Within r²SCAN, MoGe2 [Pnma] (at 300 K) is found to have a frequency below which heat is carried (50%) of 96 cm-1 and a frequency below which heat is carried (90%) of 201 cm-1.